Simulation summary

- NbNi2Pt6 (C2/m, monoclinic): r2SCAN formation energy relative to the convex hull 46 meV atom⁻¹, cohesive energy of the solid 5.89 eV per atom, N(E_F) 0.68 per eV per atom, γ_band 14.40 mJ/(mol K²), theoretical density 17.51 g/cc, DFT+SOC formation energy -0.336 eV per atom
- VRhIr4 (Cmmm, orthorhombic): r2SCAN formation energy relative to the convex hull 48 meV atom⁻¹, cohesive energy of the solid 6.77 eV per atom, N(E_F) 0.65 per eV per atom, γ_band 9.18 mJ/(mol K²), theoretical density 18.41 g/cc, DFT+SOC formation energy -0.335 eV per atom